monoclinic Ag2ZnPdF6 (silver zinc palladium fluoride) (P21/c)
functional: r2SCAN
cell volume: 268.2 Å³
number of atoms in the cell: 20

orthorhombic LaLuTe3 (lanthanum lutetium telluride) (Pnma)
functional: r2SCAN+rVV10
cell volume (20 atoms): 642.8 Å³
volume per atom: 32.14 Å³

Cs2SrMnI2Br4 (I4/mmm)
functional: HSE06
cell volume (Z = 2): 801.6 Å³

rhombohedral YAg3Te3 (yttrium silver telluride) (R3m)
functional: r2SCAN+rVV10
cell volume (hexagonal axes): 600.4 Å³
number of atoms in the cell: 21

rhombohedral ZrTi3V6Ir2 intermetallic (R3m)
functional: BEEF-vdW
cell volume (hexagonal axes): 557.7 Å³
number of formula units Z: 3

tetragonal InGa2AlAs4 (indium gallium aluminum arsenide) (I-42m)
functional: PBEsol
cell volume: 384.6 Å³
number of atoms in the cell: 16
volume per atom: 24.03 Å³

CaCdGe (P4/nmm)
functional: HSE06
cell volume: 144.3 Å³
number of atoms in the cell: 6

3R-TaS2
functional: LDA
cell volume (hexagonal axes): 163.6 Å³
number of formula units Z: 3
volume per atom: 18.18 Å³